PbU [I4₁/amd] was studied in PET-OMat-S (machine-learned potential), where its conventional cell volume equals 218.4 Å³ and its number of atoms in the cell equals 8.
FO₂Sb [Cc] was studied in r²SCAN, where its unit cell volume equals 200.6 Å³ and its number of formula units Z equals 4.